Calculated properties

1. MgS/ZnS0.4375Te0.5625 on GaAs(001): HSE06 + SOC band offset CBM(ZnS0.4375Te0.5625) − CBM(MgS) -0.199 eV, band offset VBM(MgS) − VBM(ZnS0.4375Te0.5625) -2.353 eV, calculated energy gap of MgS 4.534 eV, calculated energy gap of ZnS0.4375Te0.5625 1.982 eV
2. Cs3Sn2GeBr9 in P-3m1, #164: r2SCAN+rVV10 principal EFG component Vzz at the Sn site -0.091 ×10²¹ V/m², electric field gradient asymmetry η at the tin nucleus 0.00, principal EFG component Vzz at the Ge site -0.042 ×10²¹ V/m², electric field gradient asymmetry η at the germanium nucleus 0.00, Ge NQCC (absolute value) 0.201 MHz, highest Ge NQR frequency 0.034 MHz